Within DFT-r2SCAN, PdCu4Ag (space group Cmmm) is found to have a perceptual lightness L* of 84, a CIELAB red-green coordinate a* of 0.00, a color parameter b* of 5 and a CIELAB chroma C* of 5.
Within DFT-r2SCAN, Y2CoNiC (space group P4/mmm) is found to have a perceptual lightness L* of 74, a CIELAB red-green coordinate a* of 0.00, a color parameter b* of 2 and a CIELAB chroma C* of 2.
Within DFT-r2SCAN, TaCuGe (space group Pnma) is found to have a perceptual lightness L* of 76, a CIELAB red-green coordinate a* of -1, a color parameter b* of 2 and a CIELAB chroma C* of 3.
Within DFT-r2SCAN, GdMg3 (space group Fm-3m) is found to have a perceptual lightness L* of 82, a CIELAB red-green coordinate a* of -2, a color parameter b* of 7 and a CIELAB chroma C* of 7.
Ba2Pd6BSb (space group R-3m) was studied in DFT-r2SCAN, where its perceptual lightness L* equals 75, its CIELAB red-green coordinate a* equals 2, its color parameter b* equals 9 and its CIELAB chroma C* equals 9.
ZrFe6Sn6 (space group P6/mmm) was studied in DFT-r2SCAN, where its perceptual lightness L* equals 78, its CIELAB red-green coordinate a* equals -1, its color parameter b* equals 5 and its CIELAB chroma C* equals 5.
Y6BiP2Te3 (space group C2/m) was studied in r2SCAN+rVV10, where its perceptual lightness L* equals 60, its CIELAB red-green coordinate a* equals 3, its color parameter b* equals -3 and its CIELAB chroma C* equals 5.
Within r2SCAN+U, LiV6O13 (space group C2/m) is found to have a perceptual lightness L* of 49, a CIELAB red-green coordinate a* of 3, a color parameter b* of 1 and a CIELAB chroma C* of 3.
Within DFT-r2SCAN, Ta12V (space group R-3m) is found to have a perceptual lightness L* of 82, a CIELAB red-green coordinate a* of 0.00, a color parameter b* of 3 and a CIELAB chroma C* of 3.
Within DFT-r2SCAN, SrPd6Si4 (space group P-6m2) is found to have a perceptual lightness L* of 74, a CIELAB red-green coordinate a* of 2, a color parameter b* of 4 and a CIELAB chroma C* of 4.
ScIrGa (space group Pnma) was studied in DFT-r2SCAN, where its perceptual lightness L* equals 77, its CIELAB red-green coordinate a* equals 1, its color parameter b* equals -1 and its CIELAB chroma C* equals 1.
Within DFT-r2SCAN, MgSn4 (space group P21/c) is found to have a perceptual lightness L* of 86, a CIELAB red-green coordinate a* of -2, a color parameter b* of 2 and a CIELAB chroma C* of 3.
Within DFT-r2SCAN, La10Ge3P3 (space group P-62m) is found to have a perceptual lightness L* of 72, a CIELAB red-green coordinate a* of 3, a color parameter b* of 2 and a CIELAB chroma C* of 4.
TiRu3Al2 (space group P4/mmm) was studied in DFT-r2SCAN, where its perceptual lightness L* equals 72, its CIELAB red-green coordinate a* equals -2, its color parameter b* equals -7 and its CIELAB chroma C* equals 7.
FeNiPd (space group I4mm) was studied in DFT-r2SCAN, where its perceptual lightness L* equals 84, its CIELAB red-green coordinate a* equals 0.00, its color parameter b* equals 2 and its CIELAB chroma C* equals 2.
Within DFT-r2SCAN, Fe5B6 (space group Cmmm) is found to have a perceptual lightness L* of 75, a CIELAB red-green coordinate a* of 0.00, a color parameter b* of 2 and a CIELAB chroma C* of 2.
Within DFT-r2SCAN, NiPt2Ag (space group R-3m) is found to have a perceptual lightness L* of 83, a CIELAB red-green coordinate a* of 2, a color parameter b* of 4 and a CIELAB chroma C* of 5.
Ni4Ga3Al (space group R3) was studied in DFT-r2SCAN, where its perceptual lightness L* equals 78, its CIELAB red-green coordinate a* equals -2, its color parameter b* equals 4 and its CIELAB chroma C* equals 4.
SrLaAu3 (space group Cmcm) was studied in DFT-r2SCAN, where its perceptual lightness L* equals 73, its CIELAB red-green coordinate a* equals 6, its color parameter b* equals 0.00 and its CIELAB chroma C* equals 6.
Ti5Rh6Au (space group Immm) was studied in DFT-r2SCAN, where its perceptual lightness L* equals 77, its CIELAB red-green coordinate a* equals 0.00, its color parameter b* equals -3 and its CIELAB chroma C* equals 3.
Nb3MoGa2C2 (space group P3m1) was studied in DFT-r2SCAN, where its perceptual lightness L* equals 75, its CIELAB red-green coordinate a* equals 0.00, its color parameter b* equals -2 and its CIELAB chroma C* equals 2.
Pd7ZnP2 (space group I4/mmm) was studied in DFT-r2SCAN, where its perceptual lightness L* equals 79, its CIELAB red-green coordinate a* equals 3, its color parameter b* equals 5 and its CIELAB chroma C* equals 6.
Within DFT-r2SCAN, Y2NbRh3 (space group R-3m) is found to have a perceptual lightness L* of 79, a CIELAB red-green coordinate a* of 0.00, a color parameter b* of 2 and a CIELAB chroma C* of 2.
Within r2SCAN+rVV10, BaMgSb2 (space group P4/nmm) is found to have a perceptual lightness L* of 56, a CIELAB red-green coordinate a* of -1, a color parameter b* of -14 and a CIELAB chroma C* of 14.